Simulation summary

r²SCAN predicts that Sn<sub>3</sub>Zr<sub>5</sub>N(10-11) (space group #193) (top layer half a layer of ZrSn, then ZrSn and Zr) has a work function of 3.65 eV.